Calculated properties

Within r2SCAN+D3, SbAsF8 [P1] is found to have a unit cell volume of 153.1 Å³ and a number of formula units Z of 1. Within TM, TaVPt2 [P4/mmm] is found to have a unit cell volume of 59.81 Å³ and a number of formula units Z of 1. Within GGA-PBEsol, Mg2In3 [R-3m] is found to have a unit cell volume (hexagonal axes, 15 atoms) of 351.4 Å³. Within GGA-PBEsol, GaAlP2 [Pmc21] is found to have a unit cell volume (8 atoms) of 162.4 Å³ and a volume per atom of 20.30 Å³. Within r2SCAN+rVV10, YAsS [Cmce] is found to have a unit cell volume (24 atoms) of 494.4 Å³ and a volume per atom of 20.60 Å³. Within mBEEF, YAgO2 [R-3m] is found to have a unit cell volume (hexagonal axes, 12 atoms) of 200.0 Å³. Within MACE-MPA-0 (machine-learned potential), LaYS3 [P3m1] is found to have a unit cell volume of 127.0 Å³ and a number of atoms in the cell of 5. Within MACE-MPA-0 (machine-learned potential), PtCu3 [C2/m] is found to have a unit cell volume of 104.4 Å³ and a number of atoms in the cell of 8. CaMg2Sb2 [P-3m1] was studied in GGA-PBEsol, where its unit cell volume (Z = 1) equals 139.3 Å³. Within GGA-PBEsol, In4PAsSb2 [I-42m] is found to have a unit cell volume of 488.5 Å³ and a number of formula units Z of 2. Ba3O2Se [P-3m1] was studied in SevenNet-0 (machine-learned potential), where its unit cell volume (Z = 1) equals 158.5 Å³. Ag4SeS [R-3m] was studied in MACE-MPA-0 (machine-learned potential), where its unit cell volume (hexagonal axes) equals 740.4 Å³, its number of formula units Z equals 6 and its volume per atom equals 20.57 Å³. Within AM05, V2O5 [P-1] is found to have a unit cell volume (Z = 2) of 186.6 Å³. Within r²SCAN, CrTe8Se7O32 [P1] is found to have a unit cell volume of 754.1 Å³ and a number of formula units Z of 1. Within r²SCAN, KBaHgBi [F-43m] is found to have a unit cell volume (16 atoms) of 594.4 Å³. Within GGA-PBEsol, In3AlP4 [R3m] is found to have a unit cell volume (hexagonal axes) of 578.2 Å³, a number of formula units Z of 3 and a volume per atom of 24.09 Å³.